DFT results

LiCrMo2O8 [P2]; r²SCAN+U; ρ_calc 4.90 g cm⁻³; ΔE vs. competing phases 79 meV atom⁻¹
KMgScSe3 [R3m, no. 160]; r²SCAN+rVV10; magnetic moment 0.0 μ_B/atom
ordered SnSe0.25S1.75 [P3m1, no. 156], 2D form, 2 layers; PBE+D3(BJ) (remark: doubtful); valence band maximum below the vacuum level 6.4 eV
tetragonal TlS [I4/mcm]; DFT (r2SCAN); electrical conductivity at an electron concentration of 10¹⁹ cm⁻³ and 300 K (AMSET) 201 S/cm
Pb4CuO5 [P21/m, no. 11]; DFT (r2SCAN); largest local moment 0.53 Bohr magnetons; Js 0.00 T; E(lowest non-FM order) − E(FM) -110 meV per magnetic atom
NaMnCl3 [R-3, no. 148]; r²SCAN+U; ΔEf -1.8 eV per atom [measured: formation enthalpy = -214.5 kcal/mol (298 K, solution calorimetry)]
HfVGe2 [P4/mmm, no. 123]; SevenNet-0 (machine-learned potential) (remark: not the ground state); frequency of the lowest Γ-point optical mode (negative values denote imaginary frequencies) -90.42 cm^-1
AuIn2Sn [P-6m2, no. 187], on the lattice of AuAg2Sn; DFT-PBE; DOS within ~0.2 eV of EF 0.361 states/eV per atom